DFT results

Mn2Fe3Al3 in C2/m
functional: r²SCAN
cell volume V (16 atoms): 202.9 Å³

Cd2Sn2AsP3 in C2
functional: LDA
cell volume V: 405.7 Å³
number of formula units Z: 2
volume per atom: 25.35 Å³

GaB2NP2 in P3m1
functional: PET-OMAD-S (machine-learned potential)
cell volume V: 69.94 Å³
number of formula units Z: 1

SrAlSiN3 in Cc
functional: r²SCAN+rVV10
cell volume V: 291.6 Å³
number of atoms in the cell: 24
volume per atom: 12.15 Å³

tetradymite-type Sb2SeTe2 in R-3m
functional: rVV10
cell volume V (hexagonal axes): 482.0 Å³
number of atoms in the cell: 15

MgGe2 in R-3m
functional: MACE-MPA-0 (machine-learned potential)
cell volume V (hexagonal axes): 190.2 Å³
number of atoms in the cell: 9

CuGa3As2Te2 in P-4m2
functional: r²SCAN
cell volume V (Z = 1): 199.5 Å³

fcc barium metal
functional: PET-OMat-S (machine-learned potential)
cell volume V (4 atoms): 261.5 Å³
volume per atom: 65.37 Å³

Nb5MnAu4 in P4/mmm
functional: r²SCAN
cell volume V: 168.3 Å³
number of atoms in the cell: 10

KNaLa2Ti4O12 in Imm2
functional: PBE
cell volume V: 485.4 Å³
number of atoms in the cell: 40

Mg2Cd2S3Se in P3m1
functional: PBEsol
cell volume V: 195.7 Å³
number of formula units Z: 1

La2NiGe3 in Pmm2
functional: r²SCAN
cell volume V: 133.8 Å³
number of formula units Z: 1
volume per atom: 22.30 Å³